{"compound": "orthorhombic perovskite sodium trifluoromanganate", "method": "r2SCAN+U", "magnetic moment per formula unit [μB]": 0.00}
{"compound": "tetragonal Mg3Rh4Sm", "space_group": "No. 123", "method": "r2SCAN meta-GGA", "remark": "4f moments left out", "net magnetic moment per formula unit [μB]": 0.00}
{"compound": "CaLa2P2", "space_group": "I4/mmm", "method": "r2SCAN meta-GGA", "total spin moment [μB per formula unit]": 0.33}
{"compound": "triclinic MoO6PdRu", "space_group": "No. 1", "method": "r2SCAN meta-GGA", "remark": "the magnetic order is undecided", "magnetic moment [μB/formula unit]": 0.47}
{"compound": "tetragonal AlC2Co4Fe2Ga", "space_group": "No. 139", "method": "DFT-LDA", "remark": "another spin order may be lower", "total magnetic moment per formula unit [μB]": 1.57}
{"compound": "Cs7CaTe5F23", "space_group": "P-1", "method": "r2SCAN+rVV10", "total spin moment [μB/formula unit]": 0.00}
{"compound": "monoclinic AmI3O9", "space_group": "No. 14", "method": "r2SCAN meta-GGA", "total spin moment [μB/formula unit]": 6.00}
{"compound": "tetragonal BaBe4N4Sr", "space_group": "No. 123", "method": "r2SCAN+rVV10", "total magnetic moment [μB/formula unit]": 0.00}
{"compound": "monoclinic cesium trichlorochromate(II)", "space_group": "No. 12", "method": "r2SCAN meta-GGA", "remark": "not the ground state", "net magnetic moment [μB per formula unit]": 4.0}
{"compound": "monoclinic F6HgMn", "space_group": "No. 12", "method": "DFT-LDA", "remark": "another spin order may be lower", "net magnetic moment [μB per formula unit]": 3.00}
{"compound": "full-Heusler Co2MnSi", "method": "DFT (PBE)", "total magnetic moment [μB/formula unit]": 5.0}
{"compound": "cubic rhenium(VI) oxide", "space_group": "No. 221", "method": "r2SCAN meta-GGA", "total magnetic moment [μB per formula unit]": 0.00}
{"compound": "trigonal Al2N4Sn3", "space_group": "No. 164", "method": "r2SCAN+rVV10", "total spin moment per formula unit [μB]": 0.00}
{"compound": "Th2Se3", "space_group": "P42/nmc", "method": "r2SCAN meta-GGA", "total spin moment [μB/formula unit]": 0.00}
{"compound": "monoclinic nickel metasilicate", "space_group": "No. 15", "method": "r2SCAN+rVV10", "remark": "other calculations of this phase find no net moment", "total spin moment [μB/formula unit]": 2.0}
{"compound": "monoclinic gadolinium orthoborate", "space_group": "No. 15", "method": "r2SCAN meta-GGA", "remark": "the magnetic order is undecided", "total spin moment [μB per formula unit]": 2.33}
{"compound": "L12 Fe3Ge", "method": "DFT (PBEsol)", "net magnetic moment per formula unit [μB]": 6.27}
{"compound": "orthorhombic BLiS4Zn2", "space_group": "No. 62", "method": "HSE06 hybrid DFT", "magnetic moment [μB/formula unit]": 0.00}
{"compound": "tetragonal Fe4Hf3Nb", "space_group": "No. 123", "method": "HSE06 hybrid DFT", "remark": "other calculations of this phase find no net moment", "magnetic moment per formula unit [μB]": 1.50}
{"compound": "tetragonal CsSbScTeZr2", "space_group": "No. 99", "method": "r2SCAN meta-GGA", "magnetic moment per formula unit [μB]": 0.00}
{"compound": "hexagonal gallium bromide", "space_group": "No. 194", "method": "r2SCAN+D4", "magnetic moment [μB per formula unit]": 0.00}
{"compound": "orthorhombic CrLiO4Sn", "space_group": "No. 74", "method": "PBE+U", "magnetic moment [μB/formula unit]": 0.00}
{"compound": "NbCd4", "space_group": "I4/mmm", "method": "r2SCAN meta-GGA", "total magnetic moment per formula unit [μB]": 0.00}
{"compound": "cubic LaRhSi", "space_group": "No. 198", "method": "r2SCAN+rVV10", "magnetic moment per formula unit [μB]": 0.00}
{"compound": "trigonal bismuth thiochloride", "space_group": "No. 164", "method": "r2SCAN+rVV10", "net magnetic moment [μB/formula unit]": 0.00}
{"compound": "CoPt2Ni", "space_group": "R-3m", "method": "vdW-DF-cx", "remark": "another spin order may be lower", "magnetic moment [μB per formula unit]": 3.16}
{"compound": "orthorhombic Ba3In2O6", "space_group": "No. 26", "method": "r2SCAN meta-GGA", "magnetic moment [μB/formula unit]": 0.00}
{"compound": "tetragonal As2MgO4", "space_group": "No. 135", "method": "r2SCAN meta-GGA", "magnetic moment per formula unit [μB]": 0.00}
{"compound": "CdV2SnO6", "space_group": "R3", "method": "PBEsol+U", "remark": "another spin order may be lower", "total magnetic moment per formula unit [μB]": 2.0}
{"compound": "trigonal CaFeO6Pu", "space_group": "No. 163", "method": "r2SCAN+U", "total magnetic moment [μB/formula unit]": 6.00}
{"compound": "orthorhombic HfPtZn2", "space_group": "No. 63", "method": "r2SCAN meta-GGA", "net moment per formula unit [μB]": 0.00}
{"compound": "tetragonal O6Ta2V", "space_group": "No. 113", "method": "DFT (PBE)", "remark": "another spin order may be lower", "magnetic moment [μB/formula unit]": 2.92}